Calculated properties

According to vdW-DF2, B2 IrAl has a unit-cell volume of 29.08 Å³, a number of atoms in the cell of 2 and a volume per atom of 14.54 Å³. At the r2SCAN level, V5RuGa2 intermetallic in P-4m2 shows a unit cell volume of 106.4 Å³ and a number of atoms in the cell of 8. At the r2SCAN+rVV10 level, Bi1 Sb1 Se1 Te2 in R3m shows a unit cell volume (hexagonal axes, Z = 3) of 481.2 Å³ and a volume per atom of 32.08 Å³. At the rev-vdW-DF2 level, B1 P1 in P6_3/mmc shows a conventional cell volume (4 atoms) of 63.37 Å³. According to r2SCAN+rVV10, In2PSBr in P3m1 has a volume of the unit cell (Z = 1) of 138.8 Å³. According to PBEsol, Ta5TiC6 (tantalum titanium carbide) in Cmmm has a unit-cell volume (24 atoms) of 258.9 Å³. According to r2SCAN, Na2Ge(BO3)2 in R-3m has a volume of the conventional unit cell (hexagonal axes) of 329.0 Å³ and a number of atoms in the cell of 33. At the r2SCAN level, C1 Hf4 N3 in C2/m shows a volume of the conventional unit cell (16 atoms) of 187.7 Å³. At the PBEsol level, LiNaHgF6 (lithium sodium mercury fluoride) in P312 shows a unit cell volume (Z = 1) of 115.9 Å³. According to r2SCAN+D3(BJ), ZrTiVS6 (zirconium titanium vanadium sulfide) in Cm has a volume of the unit cell (18 atoms) of 358.1 Å³. At the r2SCAN level, Y6Cu5Ag intermetallic in Cmmm shows a volume of the unit cell of 511.2 Å³, a number of atoms in the cell of 24 and a volume per atom of 21.30 Å³. According to PET-MAD-S 1.6+D3(BJ) (machine-learned potential), Cd4 Hg1 S2 Se3 in R3m has a cell volume V (hexagonal axes) of 813.7 Å³ and a number of formula units Z of 3. At the MS-B86bl level, SrNiSi (strontium nickel silicide) in P4/nmm shows a cell volume of 143.6 Å³ and a number of formula units Z of 2. According to r2SCAN, O2 Te1 Th2 in I4/mmm has a unit-cell volume of 207.9 Å³ and a number of formula units Z of 2. At the r2SCAN level, CsAgAu2Se2 (cesium silver gold selenide) in P-1 shows a conventional cell volume (6 atoms) of 193.3 Å³ and a volume per atom of 32.22 Å³. At the PBEsol level, AgAlS2 (silver aluminum sulfide) in R3m shows a cell volume (hexagonal axes) of 216.0 Å³ and a number of atoms in the cell of 12. At the r2SCAN+rVV10 level, scheelite-type HfSiO4 in I41/a shows a unit-cell volume of 231.6 Å³, a number of atoms in the cell of 24 and a volume per atom of 9.650 Å³. At the PBEsol level, N2 O1 Sc1 Ta1 in P4mm shows a cell volume V of 68.43 Å³ and a number of atoms in the cell of 5. At the r2SCAN level, FeNi5 intermetallic in P-62m shows a unit cell volume (Z = 1) of 64.29 Å³. According to optPBE-vdW, Cd5Ag intermetallic in P4/mmm has a volume of the unit cell of 132.9 Å³ and a number of atoms in the cell of 6. According to MACE-MPA-0 (machine-learned potential), MnPtAgPb in F-43m has a unit cell volume (16 atoms) of 297.0 Å³. According to r2SCAN+rVV10, Re2P in Pnma has a volume of the conventional unit cell (12 atoms) of 162.6 Å³. According to r2SCAN, Na3VO4 (sodium vanadium oxide) in I-42m has a volume of the conventional unit cell (16 atoms) of 235.5 Å³ and a volume per atom of 14.72 Å³. According to r2SCAN, Ba2ScPd4Sn3 intermetallic in P-4m2 has a volume of the unit cell of 243.6 Å³, a number of atoms in the cell of 10 and a volume per atom of 24.36 Å³.